Computed values

formula  symmetry  case  theory  remark  result
Zr₃AlC₂ MAX phase  -  hole carriers  r2SCAN with spin–orbit coupling  The undoped crystal's own electrons and holes change the coefficient by 10 μV/K or more up to 10²¹ per cm³ at 300 K, up to 10²¹ at 600 K and up to 10²¹ at 900 K, and the second set's often at heavier doping and lower temperature too. Those values hang on the overlap, and on giving electrons and holes the same relaxation time. r2SCAN can close a real gap. HSE06 gives these bands no gap  900 K Seebeck coefficient when doped to 1e+18 carriers per cubic centimeter 14 μV/K; 900 K Seebeck coefficient when doped to 1e+19 carriers per cubic centimeter 14 μV/K; 900 K Seebeck coefficient when doped to 1e+20 carriers per cubic centimeter 15 μV/K; 900 K Seebeck coefficient when doped to 1e+21 carriers per cubic centimeter 16 μV/K
Rb₃ScF₆ (rubidium hexafluoroscandate)  Fm3̄m  hole carriers  HSE06 with spin–orbit coupling  The holes are so heavy that they may hop rather than move in bands, which the calculation assumes  900 K Seebeck coefficient when doped to 1e+18 carriers per cubic centimeter 976 μV/K; 900 K Seebeck coefficient when doped to 1e+19 carriers per cubic centimeter 777 μV/K; 900 K Seebeck coefficient when doped to 1e+20 carriers per cubic centimeter 579 μV/K; 900 K Seebeck coefficient when doped to 1e+21 carriers per cubic centimeter 381 μV/K
BiGaCl₄  C2/c  mobile electrons  r2SCAN with spin–orbit coupling  -  900 K Seebeck coefficient when doped to 1e+18 carriers per cubic centimeter -696 μV/K; 900 K Seebeck coefficient when doped to 1e+19 carriers per cubic centimeter -498 μV/K; 900 K Seebeck coefficient when doped to 1e+20 carriers per cubic centimeter -300 μV/K; 900 K Seebeck coefficient when doped to 1e+21 carriers per cubic centimeter -104 μV/K
HgCdTe₂  P3m1  hole carriers  r2SCAN with spin–orbit coupling  The undoped crystal's own electrons and holes change the coefficient by 10 μV/K or more up to 10¹⁹ per cm³ at 300 K, up to 10¹⁹ at 600 K and up to 10²⁰ at 900 K, and the second set's often at heavier doping and lower temperature too. Those values, of which some even have their sign reversed, hang on the gap, and on giving electrons and holes the same relaxation time. r2SCAN usually makes a gap too narrow. HSE06 gives these bands a gap of 0.34 eV  900 K Seebeck coefficient when doped to 1e+18 carriers per cubic centimeter -75 μV/K; 900 K Seebeck coefficient when doped to 1e+19 carriers per cubic centimeter 14 μV/K; 900 K Seebeck coefficient when doped to 1e+20 carriers per cubic centimeter 200 μV/K; 900 K Seebeck coefficient when doped to 1e+21 carriers per cubic centimeter 78 μV/K
Sn₃Se₂S₂  C2/m  hole carriers  r2SCAN with spin–orbit coupling  The undoped crystal's own electrons and holes change the coefficient by 10 μV/K or more up to 10¹⁸ per cm³ at 600 K and up to 10¹⁹ at 900 K, and the second set's often at heavier doping and lower temperature too. Those values, of which some even have their sign reversed, hang on the gap, and on giving electrons and holes the same relaxation time. r2SCAN usually makes a gap too narrow. HSE06 gives these bands a gap of 0.94 eV  900 K Seebeck coefficient when doped to 1e+18 carriers per cubic centimeter -130 μV/K; 900 K Seebeck coefficient when doped to 1e+19 carriers per cubic centimeter 322 μV/K; 900 K Seebeck coefficient when doped to 1e+20 carriers per cubic centimeter 271 μV/K; 900 K Seebeck coefficient when doped to 1e+21 carriers per cubic centimeter 104 μV/K
CaSb₂Te₄  R3̄m  hole carriers  r2SCAN with spin–orbit coupling  The undoped crystal's own electrons and holes change the coefficient by 10 μV/K or more up to 10¹⁸ per cm³ at 600 K and up to 10¹⁹ at 900 K, and the second set's often at heavier doping and lower temperature too. Those values, of which some even have their sign reversed, hang on the gap, and on giving electrons and holes the same relaxation time. r2SCAN usually makes a gap too narrow. HSE06 gives these bands a gap of 0.53 eV  900 K Seebeck coefficient when doped to 1e+19 carriers per cubic centimeter 216 μV/K; 900 K Seebeck coefficient when doped to 1e+20 carriers per cubic centimeter 176 μV/K; 900 K Seebeck coefficient when doped to 1e+21 carriers per cubic centimeter 89 μV/K
monoclinic rubidium dihydrogen phosphate  P2₁/m  hole carriers  r2SCAN with spin–orbit coupling  The holes are so heavy that they may hop rather than move in bands, which the calculation assumes  900 K Seebeck coefficient when doped to 1e+18 carriers per cubic centimeter 804 μV/K; 900 K Seebeck coefficient when doped to 1e+19 carriers per cubic centimeter 605 μV/K; 900 K Seebeck coefficient when doped to 1e+20 carriers per cubic centimeter 407 μV/K; 900 K Seebeck coefficient when doped to 1e+21 carriers per cubic centimeter 208 μV/K
RbScS₂  R3̄m  mobile electrons  r2SCAN with spin–orbit coupling  -  900 K Seebeck coefficient when doped to 1e+18 carriers per cubic centimeter -719 μV/K; 900 K Seebeck coefficient when doped to 1e+19 carriers per cubic centimeter -521 μV/K; 900 K Seebeck coefficient when doped to 1e+20 carriers per cubic centimeter -325 μV/K; 900 K Seebeck coefficient when doped to 1e+21 carriers per cubic centimeter -147 μV/K